First-principles data

crystal; symmetry; theory; result
BaPdZn3; No. 221; WC; cell volume (Z = 1) 114.4 Å³
Li2LaGaO4; I-42m; GAM; cell volume (16 atoms) 197.3 Å³
La4CS2; No. 65; HSE03; cell volume (14 atoms) 388.1 Å³
K2FeIO6; No. 225; r2SCAN+rVV10; "cell volume 476.8 Å³; number of formula units Z 4"
CrIr7; No. 225; PET-OMat-S (machine-learned potential); cell volume (Z = 4) 455.7 Å³
LiNi2MnO4; No. 1; PBE+U; "cell volume 153.4 Å³; number of formula units Z 2"
SnWO5; No. 2; r2SCAN+rVV10; "cell volume 848.4 Å³; number of formula units Z 10; volume per atom 12.12 Å³"
CoAuNi; No. 107; BLYP; "cell volume 85.66 Å³; number of atoms in the cell 6"